compound  space group  theory  result
CrB-type NbB  Cmcm  PET-OMat-S (machine-learned potential)  volume of the conventional unit cell (Z = 4) 92.60 Å³
L12 Au₃Cu  -  HSE06  volume of the conventional unit cell (Z = 1) 65.18 Å³
Ba₄La₂Zn  I4/mmm  r²SCAN  volume of the conventional unit cell 684.0 Å³; number of formula units Z 2; volume per atom 48.86 Å³
Zr₄Si₅Ge₃  Cm  r²SCAN  volume of the conventional unit cell 415.6 Å³; number of formula units Z 2
NbPbS₂  P6₃/mmc  PBEsol  volume of the conventional unit cell 170.0 Å³; number of atoms in the cell 8
LaIr₃Ge₂  P6/mmm  MACE-MPA-0 (machine-learned potential)  volume of the conventional unit cell (6 atoms) 107.6 Å³; volume per atom 17.93 Å³
Rb₄PoO₅  P1̄  r²SCAN  volume of the conventional unit cell 399.2 Å³; number of atoms in the cell 20
TiWN₂  Imm2  PBE  volume of the conventional unit cell (Z = 2) 79.37 Å³
ThRu₂Ge₂  I4/mmm  r²SCAN  volume of the conventional unit cell (Z = 2) 182.2 Å³
K₃HS  P2₁/m  r2SCAN+rVV10  volume of the conventional unit cell 290.3 Å³; number of atoms in the cell 10
Ni₉Sn₄Te₈  P6₃/mmc  LDA  volume of the conventional unit cell (42 atoms) 784.6 Å³
CdS  P3m1  r²SCAN  volume of the conventional unit cell 509.2 Å³; number of atoms in the cell 20
MgZn₃O₂S₂  C2  r²SCAN  volume of the conventional unit cell (16 atoms) 247.9 Å³
Hf₄AlC₃  P6₃/mmc  PBE  volume of the conventional unit cell 235.6 Å³; number of formula units Z 2; volume per atom 14.72 Å³
Bi₇O₅F₁₁  C2  r2SCAN+rVV10  volume of the conventional unit cell 669.8 Å³; number of atoms in the cell 46; volume per atom 14.56 Å³
In₃AlAs₄  R3̄m  r²SCAN  volume of the conventional unit cell (hexagonal axes) 523.1 Å³; number of atoms in the cell 24